According to DFT-PBEsol, InGaAlN3 [P3m1] has a unit cell volume of 148.4 Å³, a number of formula units Z of 2 and a volume per atom of 12.36 Å³.
At the PET-OMat-S (machine-learned potential) level, wurtzite SiGe [P63mc] shows a volume of the conventional unit cell of 87.79 Å³, a number of formula units Z of 2 and a volume per atom of 21.95 Å³.